Simulation summary

TbPdSb (#194) by DFT-r2SCAN -> optical dielectric constant (real part, 633 nm) 7.3, imaginary permittivity ε″ at 633 nm 20
Ca₅Al₅Bi (#187) by DFT-r2SCAN -> optical dielectric constant (real part, 633 nm) -2.3, imaginary permittivity ε″ at 633 nm 25
FeCo₇ (#65) by DFT-r2SCAN -> optical dielectric constant (real part, 633 nm) -8.4, imaginary permittivity ε″ at 633 nm 23
Sr₂Zn₂In₃ (#63) by DFT-r2SCAN -> optical dielectric constant (real part, 633 nm) -2.5, imaginary permittivity ε″ at 633 nm 23
Cu₃Ag (#129) by DFT-r2SCAN -> optical dielectric constant (real part, 633 nm) -12, imaginary permittivity ε″ at 633 nm 6.8
Nb₂RhSi₂ (#127) by DFT-r2SCAN -> optical dielectric constant (real part, 633 nm) 4.5, imaginary permittivity ε″ at 633 nm 27
Co4Si5 (P21/m) by DFT-r2SCAN -> optical dielectric constant (real part, 633 nm) 12, imaginary permittivity ε″ at 633 nm 17
SrAu₈Bi₃ (#156) by DFT-r2SCAN -> optical dielectric constant (real part, 633 nm) -7.8, imaginary permittivity ε″ at 633 nm 31
Ni2PdB (Cmcm) by DFT-r2SCAN -> optical dielectric constant (real part, 633 nm) -9.5, imaginary permittivity ε″ at 633 nm 18
Ta₂NbW₅ (#139) by DFT-r2SCAN -> optical dielectric constant (real part, 633 nm) -5.2, imaginary permittivity ε″ at 633 nm 19
VPt7 (I4/mmm) by DFT-r2SCAN -> optical dielectric constant (real part, 633 nm) -20, imaginary permittivity ε″ at 633 nm 27
Y₂Cu₅Zn₅ (#47) by DFT-r2SCAN -> optical dielectric constant (real part, 633 nm) -11, imaginary permittivity ε″ at 633 nm 8.2